First-principles data

## TlYbS2 (space group R-3m)
r2SCAN meta-GGA results
shear modulus μ: 27 GPa
elastic modulus (E): 69 GPa

## TlPbSbO<sub>3</sub> (space group P-1)
r2SCAN+rVV10 results
shear modulus μ: 18 GPa
elastic modulus (E): 45 GPa